Computed values

## Sc4CSe2S in P2/m, monoclinic
r²SCAN results
formation energy: -1.71 eV atom⁻¹